## orthorhombic germanium carbide (No. 44)
PET-MAD-S 1.6 (machine-learned potential) results
volume of the conventional unit cell: 145.0 Å³
number of formula units Z: 6

## tetragonal Ni₈La₃CsGe₈ (No. 123)
DFT-r2SCAN results
cell volume V: 380.2 Å³
number of formula units Z: 1
volume per atom: 19.01 Å³